Calculated properties

We ran r2SCAN with spin-orbit coupling on PbThO3 (space group Pm-3m, no. 221) and found that its valence-band-edge valley splitting calculated with r²SCAN is 0.000 meV.